RbGdTeS [R3m] by r2SCAN+rVV10 => ΔE_hull 34 meV per atom, atomization energy per atom 4.53 eV/atom, mass per unit volume 5.20 g/cm^3, DFT+SOC formation energy -1.849 eV/atom
NiGa2MoO6 [C2/c] by r2SCAN+U => C11 265 GPa, C12 139 GPa, C13 130 GPa, C22 249 GPa, C23 134 GPa, C33 298 GPa
Sc2S [P4/nmm], neutral O interstitial (O_i), 24-atom cell, S-rich by MACE-MPA-0 (machine-learned potential) => defect formation enthalpy ΔHf -5.85 eV
Co6SrS8 [R-3] by r²SCAN => density of states at the Fermi level 0.52 per eV per atom
GaAlO2 [R-3m] by r2SCAN + spin-orbit coupling (remark: The undoped crystal's own electrons and holes change the coefficient by 10 μV/K or more up to 10¹⁹ per cm³ at 300 K, up to 10²⁰ at 600 K and up to 10²⁰ at 900 K, and the second set's often at heavier doping and lower temperature too. Those values hang on the overlap, and on giving electrons and holes the same relaxation time. r2SCAN can close a real gap. HSE06 gives these bands a gap of 0.08 eV) => σ/τ at zero doping and T = 300 K 11 ×10¹⁸ per Ω m s, σ/τ at zero doping and T = 600 K 20 ×10¹⁸ per Ω m s, σ/τ at zero doping and T = 900 K 28 ×10¹⁸ per Ω m s
RbLiZnO2 [I-4m2], (100) surface, 7.0 Å film by mBEEF => surface ionization energy 4.56 eV
AlIr3Zr2 [P63/mmc] by r²SCAN (remark: metallic, and in good metals electrons carry most of the heat) => bulk modulus divided by modulus of rigidity 2.67, P-wave velocity VP 5.00 km s⁻¹, shear wave velocity 2.50 km s⁻¹, average sound velocity 2.81 km s⁻¹, θD 328 K, theoretical minimum κL 0.86 W m⁻¹ K⁻¹
Zn6RuMg [C2/m] by r²SCAN => CIE L* 80, a* coordinate in CIELAB color space 1, CIELAB yellow-blue coordinate b* -4, metric chroma C*ab 4
RbCs3I4 [Cmmm] by MS1 => directionally averaged hole effective mass (harmonic mean) 1.476 m0
BaCu4Se4 [I4/m] by r²SCAN => (ρλ)_max (worst transport axis) 30.6 ×10⁻¹⁶ Ω m²
CdSeO4·H2O [P21/c], at 300 K by r²SCAN => lattice thermal conductivity 1.6 W m⁻¹ K⁻¹, isotopically pure lattice thermal conductivity 1.6 W m⁻¹ K⁻¹, phonon thermal conductivity for a grain size of 100 nm 1.3 W m⁻¹ K⁻¹, lattice thermal diffusivity 0.69 mm²/s, constant-volume heat capacity 2.27 MJ/(m³ K)
TcNa5O6 [C2/m] by r2SCAN shifted to the HSE06 gap => refractive index extrapolated to infinite wavelength 2.20, electronic contribution to the dielectric constant 4.85, n(589 nm) 2.43, long-wavelength refractive-index anisotropy 0.037, birefringence at a wavelength of 589 nm 0.052, V-number 5.7